{"formula": "TaZr2MnO8", "sg": "No. 12", "xc": "r²SCAN + spin-orbit coupling", "μ_orb of Mn (spins ∥ [1 0 −0.82]) [μ_B]": -0.025}
{"formula": "PtRhCoFe", "sg": "No. 119", "xc": "r²SCAN + spin-orbit coupling", "Co orbital moment for magnetization along the c axis [μ_B]": 0.071, "orbital moment μL of Co for spins parallel to the a axis [μ_B]": 0.077}
{"formula": "Co4Ni5", "sg": "I4/mmm", "xc": "r²SCAN + spin-orbit coupling", "Co orbital moment for magnetization along the c axis [μ_B]": 0.074, "orbital moment μL of Co for spins parallel to the a axis [μ_B]": 0.074}
{"formula": "Ni2ScB2", "sg": "No. 139", "xc": "r²SCAN + spin-orbit coupling", "Ni orbital moment for magnetization along the c axis [μ_B]": 0.004, "orbital moment μL of Ni for spins parallel to the a axis [μ_B]": 0.004}
{"formula": "CrNi2B4", "sg": "Immm", "xc": "r²SCAN + spin-orbit coupling", "Cr orbital moment for magnetization along the c axis [μ_B]": -0.019}
{"formula": "PdCoLaGe2", "sg": "No. 119", "xc": "r²SCAN + spin-orbit coupling", "Co orbital moment for magnetization along the c axis [μ_B]": 0.075, "orbital moment μL of Co with magnetisation parallel to [1 −1 0] [μ_B]": 0.078}
{"formula": "Al2FeVHf2", "sg": "No. 38", "xc": "r²SCAN + spin-orbit coupling", "orbital moment μL of V for spins parallel to the a axis [μ_B]": -0.047}
{"formula": "ZnNiCoTa", "sg": "No. 216", "xc": "r²SCAN + spin-orbit coupling", "orbital moment μL of Ta for spins parallel to the a axis [μ_B]": -0.010, "orbital moment μL of Co for spins parallel to the a axis [μ_B]": 0.062, "orbital moment μL of Ni for spins parallel to the a axis [μ_B]": 0.043}
{"formula": "CoLaCa2Ba", "sg": "No. 123", "xc": "r²SCAN + spin-orbit coupling", "Co orbital moment for magnetization along the c axis [μ_B]": 0.065, "orbital moment μL of Co for spins parallel to the a axis [μ_B]": 0.047}
{"formula": "InCu2F6", "sg": "No. 58", "xc": "r²SCAN + spin-orbit coupling", "Cu orbital moment for magnetization along the c axis [μ_B]": 0.032, "orbital moment μL of Cu for spins parallel to the a axis [μ_B]": 0.055}
{"formula": "Pt9V2Ti", "sg": "No. 123", "xc": "r²SCAN + spin-orbit coupling", "V orbital moment for magnetization along the c axis [μ_B]": 0.022, "orbital moment μL of V for spins parallel to the a axis [μ_B]": 0.014}
{"formula": "ZnCo2MnC", "sg": "No. 123", "xc": "r²SCAN + spin-orbit coupling", "Co orbital moment for magnetization along the c axis [μ_B]": 0.038, "orbital moment μL of Co for spins parallel to the a axis [μ_B]": 0.064}